Computed values

Within rVV10, TaTi2S5Se (space group P3m1) is found to have a conventional cell volume (Z = 1) of 181.8 Å³.

AISe (space group R-3m, no. 166) was studied in r²SCAN+rVV10, where its unit cell volume (hexagonal axes) equals 266.0 Å³, its number of atoms in the cell equals 12 and its volume per atom equals 22.17 Å³.

2H-gold was studied in revPBE+D3(BJ), where its unit-cell volume (2 atoms) equals 33.88 Å³.

Within PET-OMAD-S (machine-learned potential), SnSi2O6 (space group C222, no. 21) is found to have a cell volume (Z = 2) of 291.8 Å³ and a volume per atom of 16.21 Å³.

Ag5Si3 (space group C2/m, no. 12) was studied in HSE, where its unit cell volume equals 279.2 Å³ and its number of formula units Z equals 2.

Within GGA-PBEsol, Ag2LiGe (space group Fm-3m, no. 225) is found to have a conventional cell volume (Z = 4) of 250.8 Å³.

iridium was studied in r²SCAN, where its unit-cell volume equals 56.80 Å³, its number of atoms in the cell equals 4 and its volume per atom equals 14.20 Å³.

Be2Sr3O5 (space group P2_1/c, no. 14) was studied in HSE, where its unit-cell volume equals 280.6 Å³ and its number of formula units Z equals 2.

Sc4La (space group I4/mmm, no. 139) was studied in SevenNet-l3i5 (machine-learned potential), where its unit-cell volume equals 265.0 Å³ and its number of formula units Z equals 2.

CBr4N2S3 (space group Pna2_1, no. 33) was studied in r²SCAN+D3(BJ), where its unit cell volume equals 948.6 Å³ and its number of atoms in the cell equals 40.

Cu2MgSnS4 (space group P-42m) was studied in HSE, where its unit cell volume (8 atoms) equals 167.0 Å³.

Within MACE-MPA-0 (machine-learned potential), Bi2MnCd (space group P4/nmm, no. 129) is found to have a volume of the conventional unit cell (8 atoms) of 200.6 Å³ and a volume per atom of 25.08 Å³.

Within PET-OMAD-S (machine-learned potential), Al2AsSb (space group R3m) is found to have a unit cell volume (hexagonal axes) of 311.2 Å³ and a number of atoms in the cell of 12.

Within HSE, NiBaGe2 (space group Cmcm, no. 63) is found to have a unit-cell volume (16 atoms) of 345.4 Å³.

Fe6Al2C (space group Fm-3m) was studied in GGA-PBEsol, where its volume of the unit cell equals 383.8 Å³ and its number of formula units Z equals 4.

Within PET-OMAD-S (machine-learned potential), AlZn4Cu5 (space group P4/mmm, no. 123) is found to have a cell volume (Z = 1) of 124.0 Å³ and a volume per atom of 12.40 Å³.

Within GGA-PBEsol, AlIn2NAs2 (space group P3m1, no. 156) is found to have a unit cell volume of 131.0 Å³ and a number of formula units Z of 1.

Within HSE, AgLiF2 (space group P6_3/mmc, no. 194) is found to have a cell volume of 90.11 Å³ and a number of formula units Z of 2.

In4SbAs3Sn4S4 (space group R3m) was studied in PET-OMat-S (machine-learned potential), where its unit cell volume (hexagonal axes) equals 1416 Å³, its number of formula units Z equals 3 and its volume per atom equals 29.51 Å³.

Within PET-OMat-S (machine-learned potential), Mn2FePtNi4Pd4 (space group P1) is found to have a cell volume of 160.9 Å³ and a number of atoms in the cell of 12.

Bi2PbO6 (space group P-31m, no. 162) was studied in MACE-MPA-0 (machine-learned potential), where its volume of the conventional unit cell (9 atoms) equals 150.7 Å³.

TiCu2Ir (space group F-43m, no. 216) was studied in GGA-PBE, where its unit cell volume (16 atoms) equals 220.8 Å³.

InSn2Cu7Ag2 (space group P3m1, no. 156) was studied in GGA-PBE, where its cell volume (Z = 1) equals 187.7 Å³ and its volume per atom equals 15.64 Å³.

Within EAM (force field), Ni3Au (space group R-3m, no. 166) is found to have a unit cell volume (hexagonal axes) of 153.0 Å³ and a number of formula units Z of 3.